Computed values

AgScSe2O6 in Pnma, no. 62 was studied in r²SCAN, where its theoretical band gap equals 4.05 eV. Within HSE06, Ti2Ba2O5 in Imma, no. 74 is found to have a theoretical band gap of 0.00 eV. CuBGe4N4 in P-43m, no. 215 was studied in HSE06, where its theoretical band gap equals 1.47 eV. CuPdZr in I4mm, no. 107 was studied in HISS+SOC, where its theoretical band gap equals 0.00 eV. AgKCl4 in C2/c, no. 15 was studied in HSE06, where its theoretical band gap equals 2.09 eV. lithiophilite (LMP) was studied in HSE06, where its theoretical band gap equals 5.35 eV. Within HSE06, Ga2LaBr5 in C2/c, no. 15 is found to have a theoretical band gap of 3.15 eV. AlB2-type zirconium diboride in P6/mmm, no. 191 was studied in HSE06, where its theoretical band gap equals 0.00 eV. InAsSnS in R3m (on the lattice of InSbSnS) was studied in AM05, where its theoretical band gap equals 0.00 eV. Within HSE06, C15b SnCu4Mg (+1% biaxial strain in the (001) plane) is found to have a theoretical band gap of 0.00 eV. Ni5Nb(PO4)6 in R3 was studied in HSE06, where its theoretical band gap equals 1.05 eV. Within HISS, the (110) surface of Ga2GeSe in I-42d (8.1 Å film) is found to have a theoretical band gap of 1.64 eV. Within HSE06, NbTa2MnS8 in Pmm2, no. 25 is found to have a theoretical band gap of 0.00 eV. Within HSE06, a random alloy of Cd0.75Sn0.25S in P63mc (remark: The cell didn't keep the structure that is given, since its atoms moved up to 2.0 Å from their sites and it was strained by 5%, so its values are those of a distorted form) is found to have a theoretical band gap of 1.66 eV. MgCa4Se5 in R-3m, no. 166 was studied in HSE06, where its theoretical band gap equals 3.00 eV. Within HSE06, Fe5Ag3Sr6O10Se4 in C222, no. 21 is found to have a theoretical band gap of 1.08 eV. In5Ba6N in R-3c, no. 167 was studied in r2SCAN+rVV10, where its theoretical band gap equals 0.00 eV. Within HSE06, PdZr in P4/nmm, no. 129 (on the lattice of TaPd) is found to have a theoretical band gap of 0.00 eV. TiZrHf2Si4 in Pm, no. 6 (-1.5% uniaxial strain along [100]) was studied in revTPSS, where its theoretical band gap equals 0.00 eV. Within r2SCAN+D3(BJ), an isolated sheet of Sn3VSSe7 in Pm, no. 6 (2 layers) (remark: doubtful: the gap is so narrow that the bands may be crossed or inverted) is found to have a theoretical band gap of 0.04 eV. Within HISS, Bi3CoMn2S6 in C2/m, no. 12 is found to have a theoretical band gap of 0.00 eV. Al5InAsSb5 in P3m1, no. 156 (at 1.5 GPa) was studied in B1WC, where its theoretical band gap equals 1.42 eV. Within r²SCAN, Y5Sb4Se in Immm, no. 71 is found to have a theoretical band gap of 0.00 eV. ZnAt2 in I-42d was studied in r²SCAN, where its theoretical band gap equals 2.36 eV. Rh2YBa3O9 in P-3m1, no. 164 was studied in r²SCAN, where its theoretical band gap equals 0.00 eV. SnSb4Te7 in P-3m1, no. 164 was studied in PBE0 (remark: doubtful), where its theoretical band gap equals 0.92 eV. Within HSE06, Au2ZnF12 in C2/c, no. 15 is found to have a theoretical band gap of 4.01 eV. Within r²SCAN, WNb3PbRbO12 in R3m, no. 160 is found to have a theoretical band gap of 2.68 eV. AlPt3Si5 in C2/c, no. 15 was studied in r²SCAN, where its theoretical band gap equals 0.00 eV. SiPO5H in C2/c, no. 15 was studied in r²SCAN, where its theoretical band gap equals 6.72 eV. Within HSE06, calcium tellurite (CaTeO3) in P21, no. 4 is found to have a theoretical band gap of 4.42 eV. ordered In0.25Sc0.75N in R3m, no. 160 (+2.4% biaxial strain in the (0001) plane) was studied in HSE06, where its theoretical band gap equals 2.74 eV.